* barium lanthanum oxide (Ba₃LaO₄) in C2/m, (1 0 0)-oriented surface: DFT-r2SCAN surface energy γ 0.38 J m⁻²
* lanthanum zinc antimonide (LaZnSb₂) in P2₁/c, (1 0 0)-oriented surface: r2SCAN+rVV10 (remark: perhaps lowered by a distortion) surface energy γ 0.72 J m⁻²
* ZrPd₂ intermetallic in I4/mmm, (0 0 1)-oriented surface: r2SCAN+rVV10 surface energy γ 2.01 J m⁻²
* La2PS in P4/mmm, (100) surface, ending in half a plane of LaS over LaP: r2SCAN+rVV10 surface energy γ 1.21 J m⁻²